At the r2SCAN+rVV10 shifted to the HSE06 gap level, CuAlTe2 [Pm] shows a calculated offset of the absorption onset above the band gap of 0.76 eV, a direct absorption edge (α = 10 μm⁻¹) of 3.24 eV, a linear absorption coefficient (direct transitions, 589 nm) of 0.61 per μm and an ideal solar cell efficiency η (thickness L = 0.5 μm, direct absorption) of 14.8 %.

At the r2SCAN shifted to the HSE06 gap level, tetragonal Bi₂ErO₄Br [P4/mmm, No. 123] (remark: 4f levels left out) shows a calculated offset of the absorption onset above the band gap of 0.72 eV, a direct absorption edge (α = 10 μm⁻¹) of 4.34 eV, a linear absorption coefficient (direct transitions, 589 nm) of 0.00 per μm and an ideal solar cell efficiency η (thickness L = 0.5 μm, direct absorption) of 3.2 %.

At the r2SCAN+rVV10 shifted to the HSE06 gap level, triclinic C₁₂H₁₂Cl₃NO₂ [P1̄, No. 2] shows a calculated offset of the absorption onset above the band gap of 0.05 eV, a direct absorption edge (α = 10 μm⁻¹) of 1.84 eV and an ideal solar cell efficiency η (thickness L = 0.5 μm, direct absorption) of 16.1 %.

At the r2SCAN shifted to the HSE06 gap level, Cu2MgIn2S5 [Cm] shows a calculated offset of the absorption onset above the band gap of 0.14 eV, a direct absorption edge (α = 10 μm⁻¹) of 2.55 eV, a linear absorption coefficient (direct transitions, 589 nm) of 5.8 per μm and an ideal solar cell efficiency η (thickness L = 0.5 μm, direct absorption) of 29.0 %.

At the r2SCAN shifted to the HSE06 gap level, orthorhombic ZrBa₅N₄F₂ [Amm2, No. 38] shows a calculated offset of the absorption onset above the band gap of 0.36 eV, a direct absorption edge (α = 10 μm⁻¹) of 3.05 eV, a linear absorption coefficient (direct transitions, 589 nm) of 0.46 per μm and an ideal solar cell efficiency η (thickness L = 0.5 μm, direct absorption) of 15.9 %.

At the r2SCAN shifted to the HSE06 gap level, orthorhombic SnMg₂K₄Ge [Amm2, No. 38] shows a calculated offset of the absorption onset above the band gap of 0.46 eV, a direct absorption edge (α = 10 μm⁻¹) of 1.44 eV, a linear absorption coefficient (direct transitions, 589 nm) of 64 per μm and an ideal solar cell efficiency η (thickness L = 0.5 μm, direct absorption) of 4.9 %.

According to r2SCAN shifted to the HSE06 gap with spin–orbit coupling, KTl4I5 [Immm] has a calculated offset of the absorption onset above the band gap of 0.01 eV, a direct absorption edge (α = 10 μm⁻¹) of 3.12 eV, a linear absorption coefficient (direct transitions, 589 nm) of 0.00 per μm and an ideal solar cell efficiency η (thickness L = 0.5 μm, direct absorption) of 11.8 %.

According to r2SCAN shifted to the HSE06 gap, Ca5CrN5 [C2/m] has a calculated offset of the absorption onset above the band gap of 0.19 eV, a direct absorption edge (α = 10 μm⁻¹) of 0.83 eV, a linear absorption coefficient (direct transitions, 589 nm) of 16 per μm and an ideal solar cell efficiency η (thickness L = 0.5 μm, direct absorption) of 16.3 %.

At the r2SCAN+rVV10 shifted to the HSE06 gap level, CsLaFeZr6Cl18 [P-31c] shows a calculated offset of the absorption onset above the band gap of 0.06 eV, a direct absorption edge (α = 10 μm⁻¹) of 2.65 eV, a linear absorption coefficient (direct transitions, 589 nm) of 0.00 per μm and an ideal solar cell efficiency η (thickness L = 0.5 μm, direct absorption) of 11.2 %.

At the r2SCAN+rVV10 shifted to the HSE06 gap level, monoclinic Ga₂TlCl₈ [C2/m, No. 12] shows a calculated offset of the absorption onset above the band gap of 0.05 eV, a direct absorption edge (α = 10 μm⁻¹) of 0.96 eV, a linear absorption coefficient (direct transitions, 589 nm) of 0.30 per μm and an ideal solar cell efficiency η (thickness L = 0.5 μm, direct absorption) of 12.6 %.

At the r2SCAN shifted to the HSE06 gap with spin–orbit coupling level, LiTl2AgTe4 [I-4] shows a calculated offset of the absorption onset above the band gap of 0.00 eV, a direct absorption edge (α = 10 μm⁻¹) of 1.46 eV, a linear absorption coefficient (direct transitions, 589 nm) of 36 per μm and an ideal solar cell efficiency η (thickness L = 0.5 μm, direct absorption) of 16.8 %.

At the r2SCAN+rVV10 shifted to the HSE06 gap level, SrCeAsP [R3m] shows a calculated offset of the absorption onset above the band gap of 0.43 eV, a direct absorption edge (α = 10 μm⁻¹) of 1.68 eV, a linear absorption coefficient (direct transitions, 589 nm) of 43 per μm and an ideal solar cell efficiency η (thickness L = 0.5 μm, direct absorption) of 21.0 %.

At the r2SCAN+rVV10 shifted to the HSE06 gap level, K4YNp3S8 [R-3m] shows a calculated offset of the absorption onset above the band gap of 0.05 eV, a direct absorption edge (α = 10 μm⁻¹) of 1.97 eV, a linear absorption coefficient (direct transitions, 589 nm) of 11 per μm and an ideal solar cell efficiency η (thickness L = 0.5 μm, direct absorption) of 30.4 %.

According to r2SCAN shifted to the HSE06 gap with spin–orbit coupling, orthorhombic InLaPo₂ [Amm2, No. 38] has a calculated offset of the absorption onset above the band gap of 0.09 eV, a direct absorption edge (α = 10 μm⁻¹) of 0.90 eV, a linear absorption coefficient (direct transitions, 589 nm) of 49 per μm and an ideal solar cell efficiency η (thickness L = 0.5 μm, direct absorption) of 2.3 %.

According to r2SCAN shifted to the HSE06 gap, ScVRh2Sb2 [Pmn21] has a calculated offset of the absorption onset above the band gap of 0.66 eV, a direct absorption edge (α = 10 μm⁻¹) of 1.78 eV, a linear absorption coefficient (direct transitions, 589 nm) of 38 per μm and an ideal solar cell efficiency η (thickness L = 0.5 μm, direct absorption) of 15.1 %.

According to r2SCAN shifted to the HSE06 gap, hexagonal Cr₂AuAgSe₄ [P6̄m2, No. 187] has a calculated offset of the absorption onset above the band gap of 0.73 eV, a direct absorption edge (α = 10 μm⁻¹) of 2.11 eV, a linear absorption coefficient (direct transitions, 589 nm) of 9.9 per μm and an ideal solar cell efficiency η (thickness L = 0.5 μm, direct absorption) of 13.1 %.

According to r2SCAN+U+rVV10 shifted to the HSE06 gap, orthorhombic VAg₂Cl₅ [Imm2, No. 44] has a calculated offset of the absorption onset above the band gap of 0.04 eV, a direct absorption edge (α = 10 μm⁻¹) of 4.71 eV, a linear absorption coefficient (direct transitions, 589 nm) of 0.00 per μm and an ideal solar cell efficiency η (thickness L = 0.5 μm, direct absorption) of 13.4 %.

According to r2SCAN+rVV10 shifted to the HSE06 gap, monoclinic UEr₂Sr₃As₆ [C2/m, No. 12] (remark: 4f levels left out) has a calculated offset of the absorption onset above the band gap of 0.06 eV, a direct absorption edge (α = 10 μm⁻¹) of 1.76 eV, a linear absorption coefficient (direct transitions, 589 nm) of 28 per μm and an ideal solar cell efficiency η (thickness L = 0.5 μm, direct absorption) of 31.2 %.

At the r2SCAN shifted to the HSE06 gap level, trigonal silver chromium diselenide (AgCrSe₂) [P3̄m1, No. 164] shows a calculated offset of the absorption onset above the band gap of 0.42 eV, a direct absorption edge (α = 10 μm⁻¹) of 1.28 eV, a linear absorption coefficient (direct transitions, 589 nm) of 23 per μm and an ideal solar cell efficiency η (thickness L = 0.5 μm, direct absorption) of 13.9 %.

At the r2SCAN shifted to the HSE06 gap level, tetragonal OsBa₃O₇ [P4/mbm, No. 127] shows a calculated offset of the absorption onset above the band gap of 0.15 eV, a direct absorption edge (α = 10 μm⁻¹) of 1.54 eV, a linear absorption coefficient (direct transitions, 589 nm) of 12 per μm and an ideal solar cell efficiency η (thickness L = 0.5 μm, direct absorption) of 27.2 %.

According to r2SCAN shifted to the HSE06 gap, monoclinic CrP₂O₈ [C2/c, No. 15] has a calculated offset of the absorption onset above the band gap of 0.09 eV, a direct absorption edge (α = 10 μm⁻¹) of 2.01 eV and an ideal solar cell efficiency η (thickness L = 0.5 μm, direct absorption) of 21.4 %.

According to r2SCAN+rVV10 shifted to the HSE06 gap, orthorhombic AuCeCsTe₃ [Cmcm, No. 63] has a calculated offset of the absorption onset above the band gap of 0.52 eV, a direct absorption edge (α = 10 μm⁻¹) of 1.75 eV, a linear absorption coefficient (direct transitions, 589 nm) of 26 per μm and an ideal solar cell efficiency η (thickness L = 0.5 μm, direct absorption) of 18.8 %.

At the r2SCAN shifted to the HSE06 gap with spin–orbit coupling level, orthorhombic BiNa₅Te₄ [Immm, No. 71] shows a calculated offset of the absorption onset above the band gap of 0.39 eV, a direct absorption edge (α = 10 μm⁻¹) of 1.77 eV, a linear absorption coefficient (direct transitions, 589 nm) of 33 per μm and an ideal solar cell efficiency η (thickness L = 0.5 μm, direct absorption) of 21.8 %.

According to r2SCAN+U shifted to the HSE06 gap, tetragonal WNb₂O₆ [P4₂/mnm, No. 136] has a calculated offset of the absorption onset above the band gap of 0.45 eV, a direct absorption edge (α = 10 μm⁻¹) of 1.20 eV, a linear absorption coefficient (direct transitions, 589 nm) of 45 per μm and an ideal solar cell efficiency η (thickness L = 0.5 μm, direct absorption) of 9.0 %.